Computed values

a relaxation time of 10 fs in r2SCAN with spin-orbit coupling predicts that TlAg3TiSe4 in P-43m has a maximum n-type power factor at 600 K (τ = 10 fs) of 25.7 μW/(cm K²) and a p-type PF_max (600 K, τ = 10 fs) of 41.0 μW/(cm K²).